Calculated properties

r²SCAN predicts that WTi<sub>5</sub> (space group #65) has a bulk modulus of 125 GPa.
r²SCAN predicts that In3GaO6 (space group Ia-3) has a bulk modulus of 177 GPa.
PET-OMat-S (machine-learned potential) predicts that AuPtMo (space group #65) (on the lattice of MoPdPt) has a bulk modulus of 266 GPa.
r²SCAN predicts that NiRh5Al4 (space group P4/mmm) has a bulk modulus of 218 GPa.
MACE-MPA-0 (machine-learned potential) gives FePd3Ag (space group Cmcm) a bulk modulus of 149 GPa.
r²SCAN predicts that Sn<sub>5</sub>OsRu<sub>8</sub>ReTa<sub>3</sub>Lu<sub>2</sub> (space group #25) has a bulk modulus of 209 GPa.
r²SCAN gives Ca3InO (space group P63/mmc) a bulk modulus of 44 GPa.
r2SCAN+U predicts that VBO<sub>4</sub> (space group #82) has a bulk modulus of 21 GPa.
r²SCAN gives CrZr<sub>6</sub>As<sub>2</sub> (space group #189) a bulk modulus of 108 GPa.
r²SCAN predicts that Sn<sub>17</sub>Ge<sub>6</sub> (space group #217) has a bulk modulus of 43 GPa.
r²SCAN gives Mg3RuAu2 (space group P4/mmm) a bulk modulus of 106 GPa.
r²SCAN predicts that PrFe4Sb12 (space group Im-3, no. 204) has a bulk modulus of 76 GPa.